DFT results

At the r²SCAN level, Zn35FeO36 (P3m1) shows a unit cell volume of 852.5 Å³, a number of atoms in the cell of 72 and a volume per atom of 11.84 Å³. At the PET-OMAD-S (machine-learned potential) level, orthorhombic Cd2PbSe2S2 (Fmm2) shows a unit cell volume (28 atoms) of 768.8 Å³. According to PBE, trigonal SrAl2NbO6 (P-3m1) has a unit cell volume of 120.4 Å³, a number of formula units Z of 1 and a volume per atom of 12.04 Å³. According to SevenNet-0 (machine-learned potential), orthorhombic dicadmium stannate (Cd2SnO4) (Pbam) has a unit cell volume (Z = 2) of 186.2 Å³. According to r2SCAN+U, CsFeTiO4 (Pmma) has a unit cell volume (Z = 2) of 302.8 Å³. According to SevenNet-0+D3(BJ) (machine-learned potential), tetragonal Rb2CdF2I2 (I4/mmm) has a unit cell volume (Z = 2) of 400.7 Å³. At the PBEsol level, tetragonal Cu8Ga (I4/mmm) shows a unit cell volume (Z = 2) of 209.3 Å³ and a volume per atom of 11.63 Å³. According to HSE06, tetragonal BaCaSbF (P4/nmm) has a unit cell volume (Z = 2) of 239.0 Å³. At the r²SCAN level, cubic CaNd63 (Fm-3m) shows a unit cell volume of 9103 Å³ and a number of formula units Z of 4. At the PBEsol level, tetragonal NaBaCdSb (P4/nmm) shows a unit cell volume of 251.0 Å³, a number of formula units Z of 2 and a volume per atom of 31.38 Å³. At the HSE06 level, orthorhombic Cs2KNaOAt2 (Immm) shows a unit cell volume (14 atoms) of 567.5 Å³. At the r²SCAN level, rhombohedral V3W3Si2 (R32) shows a unit cell volume (hexagonal axes, Z = 3) of 329.8 Å³.